Calculated properties

crystal, space group, theory, result
Mg2Hf, I4/mmm, r2SCAN meta-GGA, worst-axis ρ0λ 54.8 ×10⁻¹⁶ Ω m²
La2CuAu4Al3 intermetallic, "P-4m2, No. 115", r2SCAN meta-GGA, atomic volume 21 Å³/atom
Rh7Sn3 intermetallic, "C2/m, No. 12", DFT (PBEsol), ΔHf -0.3 eV/atom
InGaBi intermetallic, "P21/m, No. 11", r2SCAN+rVV10, spectral width of the hyperbolic regime 0.00 eV; average interband ε₂ between 800 and 2500 nm 66